Simulation summary

Within G₀W₀@r2SCAN (with r2SCAN's spin-orbit coupling added), ZnSiAs2 in P-4m2 is found to have a calculated least direct gap by G0W0 with spin-orbit coupling of 1.07 eV and a calculated excess of the least direct gap over the band gap by G0W0 with spin-orbit coupling of 0.13 eV.